Within GGA-PBEsol, CsSnSb [P3m1, no. 156] (remark: doubtful) is found to have a mean electronic dielectric constant ε_∞ of 14.72 and an orientationally averaged refractive index in the long-wavelength limit of 3.837.
Within GGA-PBEsol, AgGaSe2O8 [C2/m, no. 12] (ε_biax = -3% in the (001) plane, all other strains zero) (remark: doubtful) is found to have a mean electronic dielectric constant ε_∞ of 3.849 and an orientationally averaged refractive index in the long-wavelength limit of 1.962.
CsClF2 [Pnnm, no. 58] was studied in r2SCAN+D3(BJ)-ATM, where its mean electronic dielectric constant ε_∞ equals 2.212 and its orientationally averaged refractive index in the long-wavelength limit equals 1.487.
α-Bi2O3 ((001)-plane biaxial strain: +1.6%) was studied in r2SCAN+D4, where its mean electronic dielectric constant ε_∞ equals 5.780 and its orientationally averaged refractive index in the long-wavelength limit equals 2.404. In the lab, unstrained Bi2O3 (monoclinic, P21/c) shows a refractive index of 2.45 (at 589 nm, only one index listed).